First-principles data

crystal & space group & functional & result \\
\hline
tetragonal O$_{3}$W & P4/ncc, No. 130 & SevenNet-l3i5 (machine-learned potential) & conventional cell volume (Z = 4) 229.7 Å³ \\
HfMnCoSn & F-43m & r2SCAN & unit-cell volume (16 atoms) 237.8 Å³ \\